ScTaO4 (I4_1md, #109) | DFT-PBEsol | cell volume V: 282.6 Å³ | number of formula units Z: 4
Sc5AgS8 (F-43m, #216) | DFT (r2SCAN) | unit cell volume (56 atoms): 1235 Å³
MgIn2Se4 (I-42m, #121) | DFT (LDA) | unit cell volume: 372.7 Å³ | number of atoms in the cell: 14 | volume per atom: 26.62 Å³
PdAuO2 (C2/m) | DFT (r2SCAN) | unit cell volume (8 atoms): 108.6 Å³
Cd4ZnS5 (I-4) | r2SCAN+rVV10 | conventional cell volume: 474.6 Å³ | number of formula units Z: 2
SrHgTe2 (R-3m, #166) | PET-MAD-S 1.6 (machine-learned potential) | conventional cell volume (hexagonal axes, Z = 3): 397.9 Å³ | volume per atom: 33.16 Å³
BiAsO3 (P2_12_12, #18) | DFT (r2SCAN) | volume of the unit cell (20 atoms): 338.2 Å³
AgSbTe2 (R-3m) | optB86b-vdW | volume of the unit cell (hexagonal axes): 335.2 Å³ | number of atoms in the cell: 12